α-quartz silica, F–vacancy complex (F_O–V_O) by HSE06 (remark: F_O–v_O(+3) may not be converged) => binding energy (positive if they attract) (Fermi level at the valence band's top) -0.80 eV
beta-Ga2O3 (C2/m), Al on Ga's site next to interstitial O by PBE0 => binding energy (positive if they attract) (Al_Ga(0) + O_i(+1) → Al_Ga–O_i(+1)) 0.12 eV, binding energy (positive if they attract) (Al_Ga(0) + O_i(0) → Al_Ga–O_i(0)) 0.12 eV, binding energy (positive if they attract) (Al_Ga(0) + O_i(-2) → Al_Ga–O_i(-2)) 0.19 eV
HfO2 (Pca21), Ti on Hf's site next to Y on Hf's site by r2SCAN (remark: the host may rearrange around Ti_Hf–Y_Hf(+1)) => binding energy (positive if they attract) (Ti_Hf(+1) + Y_Hf(0) → Ti_Hf–Y_Hf(+1)) 0.28 eV
4H-silicon carbide, B–vacancy complex (B_C–V_C) by HSE06 => binding energy (positive if they attract) (B_C(-1) + v_C(+2) → B_C–v_C(+1)) 1.16 eV, binding energy (positive if they attract) (B_C(-1) + v_C(+1) → B_C–v_C(0)) 0.88 eV, binding energy (positive if they attract) (B_C(-1) + v_C(0) → B_C–v_C(-1)) 0.65 eV